First-principles data

Formula, Functional, Sommerfeld coefficient γ [mJ/(mol K²)]
C15b Ni4MgCa, PBEsol+DMFT, 28.368